Simulation summary

With r²SCAN, we obtain for C₂Sc₃Se₂Y [P3m1, no. 156] an energy above hull of 28 meV/atom, a cohesive energy of 5.93 eV/atom, a states at Fermi level of 0.03 per eV per atom, an unenhanced Sommerfeld coefficient of 0.64 mJ/(mol K²) and a density of 4.86 g/cm³.

With PET-OMAD-S (machine-learned potential), we obtain for MoV [Pm3̄m, no. 221] a mean linear thermal expansion coefficient at 300 K of 6.925 10⁻⁶/K, a mean Grüneisen parameter at 300 K of 1.649, a heat capacity at constant pressure at 300 K of 46.14 J/(mol K) and an entropy at 298.15 K of 54.48 J/(mol K).

With r2SCAN, harmonic, we obtain for Ag₂BeSe₄Sn [I4̄, no. 82] a ratio of the lowest phonon gap's upper edge to its lower (1 if there is no gap) by r2SCAN of 1.19, a zero-point energy by r2SCAN of 30.4 meV per atom and a vibrational entropy at 298 K by r2SCAN of 314.4 J/(mol K).

With r²SCAN, we obtain for Ba3Bi2(PO4)4 [C2/c] a vibrational entropy (50 K) of 70 J/(mol K), a vibrational entropy (100 K) of 192 J/(mol K), a vibrational entropy (200 K) of 398 J/(mol K), a vibrational entropy (298 K) of 555 J/(mol K), a vibrational entropy (600 K) of 905 J/(mol K) and a vibrational entropy (1000 K) of 1200 J/(mol K).

With r²SCAN, we obtain for Ca2MgCu2 [C2/c] an energy above hull of 17 meV/atom, a cohesive energy of 2.83 eV/atom, a states at Fermi level of 0.53 per eV per atom, an unenhanced Sommerfeld coefficient of 6.25 mJ/(mol K²) and a density of 3.33 g/cm³.

Calculations on IrTi₂Zn₂ [Cmmm, no. 65] with r²SCAN yield an energy above hull of 80 meV/atom, a cohesive energy of 4.36 eV/atom, a states at Fermi level of 0.56 per eV per atom, an unenhanced Sommerfeld coefficient of 6.55 mJ/(mol K²), a density of 9.34 g/cm³ and a formation energy with spin-orbit coupling of -0.477 eV/atom.

With PET-OMAD-S (machine-learned potential), we obtain for NaAlSi [P4/nmm] an entropy at 298.15 K of 85.92 J/(mol K).

Calculations on Ga₅Ni₂RhRu₂ [R3̄m, no. 166] (under uniaxial strain of +1% in the [0001] direction) with PBEsol+DMFT yield an electronic heat capacity coefficient γ of 10.25 mJ/(mol K²).

Calculations on matlockite lead chlorofluoride (PbClF) with r²SCAN yield a vibrational entropy (50 K) of 19.8 J/(mol K), a vibrational entropy (100 K) of 48.9 J/(mol K), a vibrational entropy (200 K) of 91.5 J/(mol K), a vibrational entropy (298 K) of 119.4 J/(mol K), a vibrational entropy (600 K) of 170.4 J/(mol K) and a vibrational entropy (1000 K) of 208.5 J/(mol K). When PbClF (P4/nmm) is measured, the standard entropy is 121.8 J/(mol K) (298 K).

Calculations on CoNi₅Rh₂ [I4/mmm, no. 139] with r²SCAN yield an energy above hull of 36 meV/atom, a cohesive energy of 4.83 eV/atom, a states at Fermi level of 0.98 per eV per atom, an unenhanced Sommerfeld coefficient of 18.56 mJ/(mol K²) and a density of 10.02 g/cm³.

With r2SCAN+rVV10, we obtain for C2H5Li2NO6S [Pna21] a vibrational entropy (50 K) of 20 J/(mol K), a vibrational entropy (100 K) of 63 J/(mol K), a vibrational entropy (200 K) of 143 J/(mol K), a vibrational entropy (298 K) of 214 J/(mol K), a vibrational entropy (600 K) of 388 J/(mol K) and a vibrational entropy (1000 K) of 554 J/(mol K).

Calculations on CsIrO₆Pu [C2/m, no. 12] with r²SCAN yield an energy above hull of 47 meV/atom, a cohesive energy of 5.00 eV/atom, a states at Fermi level of 0.17 per eV per atom, an unenhanced Sommerfeld coefficient of 3.60 mJ/(mol K²), a density of 7.50 g/cm³ and a formation energy with spin-orbit coupling of -1.956 eV/atom.

Calculations on Y2Co15Ni2 [R-3m] with r²SCAN yield an energy above hull of 24 meV/atom, a cohesive energy of 4.73 eV/atom, a states at Fermi level of 0.85 per eV per atom, an unenhanced Sommerfeld coefficient of 37.8 mJ/(mol K²) and a density of 8.19 g/cm³.

Calculations on IrPdPt₂ [P4/mmm, no. 123] with r²SCAN yield an energy above hull of 57 meV/atom, a cohesive energy of 5.61 eV/atom, a states at Fermi level of 1.47 per eV per atom, an unenhanced Sommerfeld coefficient of 13.84 mJ/(mol K²), a density of 19.16 g/cm³ and a formation energy with spin-orbit coupling of 0.026 eV/atom.

Calculations on InOSc₃ [Pm3̄m, no. 221] with PET-OMAD-S (machine-learned potential) yield a lowest optical phonon at the zone centre (negative if imaginary) of 152.8 cm⁻¹, a mean linear thermal expansion coefficient at 300 K of 10.85 10⁻⁶/K, a mean Grüneisen parameter at 300 K of 1.506, a heat capacity at constant pressure at 300 K of 112.25 J/(mol K) and an entropy at 298.15 K of 133.80 J/(mol K).

Calculations on Cu₇In₃:Sn (2 Sn_In per 12 In sites) with r²SCAN yield a volume change on forming from the elements of -9.50 %, a heat of formation of -0.0324 eV/atom and an energy above competing phases of 0.0044 eV/atom.